We ran HSE06 + spin-orbit coupling on GaSb/AlAs0.1875Sb0.8125 on GaSb(110) and found that its electron barrier from GaSb into AlAs<sub>0.1875</sub>Sb<sub>0.8125</sub> is 0.352 eV, its hole barrier from GaSb into AlAs<sub>0.1875</sub>Sb<sub>0.8125</sub> is 0.543 eV, its theoretical band gap E<sub>g</sub> of GaSb is 0.593 eV and its theoretical band gap E<sub>g</sub> of AlAs<sub>0.1875</sub>Sb<sub>0.8125</sub> is 1.489 eV.
We ran HSE06 + spin-orbit coupling on the InSb<sub>0.0625</sub>As<sub>0.9375</sub>–Ga<sub>0.75</sub>In<sub>0.25</sub>Sb heterointerface, coherently strained to (001)-oriented GaSb and found that its electron barrier from InSb0.0625As0.9375 into Ga0.75In0.25Sb is 0.784 eV, its hole barrier from InSb0.0625As0.9375 into Ga0.75In0.25Sb is -0.592 eV, its theoretical band gap E<sub>g</sub> of InSb0.0625As0.9375 is 0.208 eV and its theoretical band gap E<sub>g</sub> of Ga0.75In0.25Sb is 0.400 eV.
We ran HSE06 + spin-orbit coupling on the Ga<sub>0.375</sub>Al<sub>0.625</sub>N–Al<sub>0.9375</sub>In<sub>0.0625</sub>N heterointerface, coherently strained to (0001)-oriented AlN and found that its electron barrier from Ga0.375Al0.625N into Al0.9375In0.0625N is 0.173 eV, its theoretical band gap E<sub>g</sub> of Ga0.375Al0.625N is 4.69 eV and its theoretical band gap E<sub>g</sub> of Al0.9375In0.0625N is 4.97 eV.
When the PbSnO<sub>3</sub>–La<sub>0.5</sub>Bi<sub>0.5</sub>Al<sub>0.75</sub>Sc<sub>0.25</sub>O<sub>3</sub> heterointerface, coherently strained to (001)-oriented GdScO<sub>3</sub> is calculated with a dielectric-dependent hybrid + spin-orbit coupling (remark: this method failed a lab check: barrier for electrons), the electron barrier from PbSnO<sub>3</sub> into La<sub>0.5</sub>Bi<sub>0.5</sub>Al<sub>0.75</sub>Sc<sub>0.25</sub>O<sub>3</sub> is 0.968 eV.
When the ZnSe–Zn<sub>0.875</sub>Cd<sub>0.125</sub>S<sub>0.1875</sub>Se<sub>0.8125</sub> heterointerface, coherently strained to (001)-oriented ZnSe is calculated with HSE06 + spin-orbit coupling, the electron barrier from ZnSe into Zn<sub>0.875</sub>Cd<sub>0.125</sub>S<sub>0.1875</sub>Se<sub>0.8125</sub> is -0.125 eV, the hole barrier from ZnSe into Zn<sub>0.875</sub>Cd<sub>0.125</sub>S<sub>0.1875</sub>Se<sub>0.8125</sub> is 0.067 eV, the theoretical band gap E<sub>g</sub> of ZnSe is 2.323 eV and the theoretical band gap E<sub>g</sub> of Zn<sub>0.875</sub>Cd<sub>0.125</sub>S<sub>0.1875</sub>Se<sub>0.8125</sub> is 2.265 eV.
When the In<sub>0.5625</sub>Al<sub>0.4375</sub>As<sub>0.875</sub>Sb<sub>0.125</sub>–GaSb<sub>0.6875</sub>As<sub>0.3125</sub> heterointerface, coherently strained to (110)-oriented In<sub>0.75</sub>Ga<sub>0.25</sub>As is calculated with HSE06 + spin-orbit coupling, the electron barrier from In0.5625Al0.4375As0.875Sb0.125 into GaSb0.6875As0.3125 is 0.165 eV, the hole barrier from In0.5625Al0.4375As0.875Sb0.125 into GaSb0.6875As0.3125 is -0.579 eV, the theoretical band gap E<sub>g</sub> of In<sub>0.5625</sub>Al<sub>0.4375</sub>As<sub>0.875</sub>Sb<sub>0.125</sub> is 0.987 eV and the theoretical band gap E<sub>g</sub> of GaSb0.6875As0.3125 is 0.573 eV.
We ran a dielectric-dependent hybrid + spin-orbit coupling on the CaTi<sub>0.5</sub>Zr<sub>0.5</sub>O<sub>3</sub>–KNbO<sub>3</sub> heterointerface, coherently strained to (001)-oriented NdScO<sub>3</sub> (remark: this method failed a lab check: barrier for electrons) and found that its electron barrier from CaTi0.5Zr0.5O3 into KNbO3 is -1.478 eV.
When the SrSn<sub>0.5</sub>Zr<sub>0.5</sub>O<sub>3</sub>–LaY<sub>0.75</sub>Sc<sub>0.25</sub>O<sub>3</sub> heterointerface, coherently strained to (001)-oriented BaSnO<sub>3</sub> is calculated with a dielectric-dependent hybrid + spin-orbit coupling (remark: this method failed a lab check: barrier for electrons), the electron barrier from SrSn0.5Zr0.5O3 into LaY0.75Sc0.25O3 is 0.747 eV.
When the Ga<sub>0.0625</sub>In<sub>0.9375</sub>As–Ga<sub>0.625</sub>Al<sub>0.375</sub>Sb heterointerface, coherently strained to (001)-oriented InAs is calculated with HSE06 + spin-orbit coupling, the electron barrier from Ga0.0625In0.9375As into Ga0.625Al0.375Sb is 1.228 eV, the hole barrier from Ga0.0625In0.9375As into Ga0.625Al0.375Sb is -0.441 eV, the theoretical band gap E<sub>g</sub> of Ga0.0625In0.9375As is 0.277 eV and the theoretical band gap E<sub>g</sub> of Ga0.625Al0.375Sb is 1.064 eV.
We ran HSE06 + spin-orbit coupling on the GaAs–Al<sub>0.375</sub>Ga<sub>0.625</sub>As<sub>0.3125</sub>P<sub>0.6875</sub> heterointerface, coherently strained to (001)-oriented GaAs and found that its electron barrier from GaAs into Al<sub>0.375</sub>Ga<sub>0.625</sub>As<sub>0.3125</sub>P<sub>0.6875</sub> is 0.0912 eV, its hole barrier from GaAs into Al<sub>0.375</sub>Ga<sub>0.625</sub>As<sub>0.3125</sub>P<sub>0.6875</sub> is 0.408 eV, its theoretical band gap E<sub>g</sub> of GaAs is 1.30 eV and its theoretical band gap E<sub>g</sub> of Al<sub>0.375</sub>Ga<sub>0.625</sub>As<sub>0.3125</sub>P<sub>0.6875</sub> is 1.80 eV.
When the KSb0.5Ta0.5O3–La0.5Y0.5Al0.25In0.75O3 heterointerface, coherently strained to (001)-oriented KSb0.5Ta0.5O3 is calculated with a dielectric-dependent hybrid + spin-orbit coupling (remark: this method failed a lab check: barrier for electrons), the electron barrier from KSb0.5Ta0.5O3 into La0.5Y0.5Al0.25In0.75O3 is 0.652 eV.
We ran HSE06 + spin-orbit coupling on the Sn<sub>0.03125</sub>Si<sub>0.96875</sub>–Ge<sub>0.59375</sub>Si<sub>0.40625</sub> heterointerface, coherently strained to (110)-oriented Si and found that its electron barrier from Sn0.03125Si0.96875 into Ge0.59375Si0.40625 is 0.161 eV, its hole barrier from Sn0.03125Si0.96875 into Ge0.59375Si0.40625 is -0.493 eV, its theoretical band gap E<sub>g</sub> of Sn0.03125Si0.96875 is 0.948 eV and its theoretical band gap E<sub>g</sub> of Ge0.59375Si0.40625 is 0.616 eV.
When the CdTe0.6875Se0.3125–MgTe0.75Se0.25 heterointerface, coherently strained to (110)-oriented MgTe0.75Se0.25 is calculated with HSE06 + spin-orbit coupling, the electron barrier from CdTe0.6875Se0.3125 into MgTe0.75Se0.25 is 1.039 eV, the hole barrier from CdTe0.6875Se0.3125 into MgTe0.75Se0.25 is 0.681 eV, the theoretical band gap E<sub>g</sub> of CdTe0.6875Se0.3125 is 1.124 eV and the theoretical band gap E<sub>g</sub> of MgTe0.75Se0.25 is 2.844 eV.
When Ge/Si0.46875Ge0.53125 on Ge(110) is calculated with HSE06 + spin-orbit coupling, the electron barrier from Ge into Si<sub>0.46875</sub>Ge<sub>0.53125</sub> is -0.117 eV, the hole barrier from Ge into Si<sub>0.46875</sub>Ge<sub>0.53125</sub> is 0.298 eV, the theoretical band gap E<sub>g</sub> of Ge is 0.716 eV and the theoretical band gap E<sub>g</sub> of Si<sub>0.46875</sub>Ge<sub>0.53125</sub> is 0.897 eV.
We ran HSE06 + spin-orbit coupling on the GaSb<sub>0.75</sub>As<sub>0.25</sub>–Al<sub>0.9375</sub>In<sub>0.0625</sub>As heterointerface, coherently strained to (110)-oriented In<sub>0.3</sub>Ga<sub>0.7</sub>As and found that its electron barrier from GaSb0.75As0.25 into Al0.9375In0.0625As is 0.124 eV, its hole barrier from GaSb0.75As0.25 into Al0.9375In0.0625As is 1.33 eV, its theoretical band gap E<sub>g</sub> of GaSb0.75As0.25 is 0.469 eV and its theoretical band gap E<sub>g</sub> of Al0.9375In0.0625As is 1.92 eV.
We ran HSE06 + spin-orbit coupling on the Al<sub>0.6875</sub>In<sub>0.3125</sub>P–AlP<sub>0.625</sub>As<sub>0.375</sub> heterointerface, coherently strained to (001)-oriented GaAs and found that its electron barrier from Al0.6875In0.3125P into AlP0.625As0.375 is -0.138 eV, its hole barrier from Al0.6875In0.3125P into AlP0.625As0.375 is -0.053 eV, its theoretical band gap E<sub>g</sub> of Al0.6875In0.3125P is 2.087 eV and its theoretical band gap E<sub>g</sub> of AlP0.625As0.375 is 1.895 eV.
We ran HSE06 + spin-orbit coupling on the Ga<sub>0.125</sub>Al<sub>0.875</sub>Sb–Ga<sub>0.9375</sub>Al<sub>0.0625</sub>Sb heterointerface, coherently strained to (001)-oriented GaSb and found that its electron barrier from Ga0.125Al0.875Sb into Ga0.9375Al0.0625Sb is -0.398 eV, its hole barrier from Ga0.125Al0.875Sb into Ga0.9375Al0.0625Sb is -0.356 eV, its theoretical band gap E<sub>g</sub> of Ga0.125Al0.875Sb is 1.394 eV and its theoretical band gap E<sub>g</sub> of Ga0.9375Al0.0625Sb is 0.640 eV.
We ran HSE06 + spin-orbit coupling on the In0.125Al0.875As0.875Sb0.125–Ga0.6875In0.3125As heterointerface, coherently strained to (001)-oriented Ga0.6875In0.3125As and found that its electron barrier from In0.125Al0.875As0.875Sb0.125 into Ga0.6875In0.3125As is -0.689 eV, its hole barrier from In0.125Al0.875As0.875Sb0.125 into Ga0.6875In0.3125As is -0.281 eV, its theoretical band gap E<sub>g</sub> of In<sub>0.125</sub>Al<sub>0.875</sub>As<sub>0.875</sub>Sb<sub>0.125</sub> is 1.763 eV and its theoretical band gap E<sub>g</sub> of Ga0.6875In0.3125As is 0.793 eV.
When AlAs0.125Sb0.875/Al0.875Ga0.125Sb on GaSb(001) is calculated with HSE06 + spin-orbit coupling, the electron barrier from AlAs<sub>0.125</sub>Sb<sub>0.875</sub> into Al<sub>0.875</sub>Ga<sub>0.125</sub>Sb is 0.012 eV, the hole barrier from AlAs<sub>0.125</sub>Sb<sub>0.875</sub> into Al<sub>0.875</sub>Ga<sub>0.125</sub>Sb is -0.126 eV, the theoretical band gap E<sub>g</sub> of AlAs<sub>0.125</sub>Sb<sub>0.875</sub> is 1.508 eV and the theoretical band gap E<sub>g</sub> of Al<sub>0.875</sub>Ga<sub>0.125</sub>Sb is 1.394 eV.
We ran HSE06 + spin-orbit coupling on the MgS<sub>0.25</sub>Se<sub>0.6875</sub>Te<sub>0.0625</sub>–InP heterointerface, coherently strained to (110)-oriented InP (remark: this method failed a lab check: barrier for electrons) and found that its electron barrier from MgS<sub>0.25</sub>Se<sub>0.6875</sub>Te<sub>0.0625</sub> into InP is -0.724 eV.